1. Pt2RuMg8 (Immm, No. 71): r²SCAN ε″ (interband, 0.5 eV) 59, ε″ (interband, 0.75 eV) 27, ε″ (interband, 1 eV) 24, ε″ (interband, 1.25 eV) 24, ε″ (interband, 1.5 eV) 25, ε″ (interband, 2 eV) 18
2. Hf4C2BiSb (P-6m2, No. 187): r²SCAN ε″ (interband, 0.5 eV) 45, ε″ (interband, 0.75 eV) 36, ε″ (interband, 1 eV) 26, ε″ (interband, 1.25 eV) 24, ε″ (interband, 1.5 eV) 22, ε″ (interband, 2 eV) 16
3. InRh2La2 (P4/mbm, No. 127): r²SCAN ε″ (interband, 0.5 eV) 90, ε″ (interband, 0.75 eV) 54, ε″ (interband, 1 eV) 42, ε″ (interband, 1.25 eV) 33, ε″ (interband, 1.5 eV) 29, ε″ (interband, 2 eV) 20
4. Mo3V2Nb3 (Immm, No. 71): r²SCAN ε″ (interband, 3 eV) 19, ε″ (interband, 5 eV) 17